First-principles data

| formula | functional | minimum interfacial distance [angstrom] |
|---|---|---|
| Ba2Nb5O9(001) deposited on TlBiS2(10-14) | r²SCAN+rVV10 | 2.60 |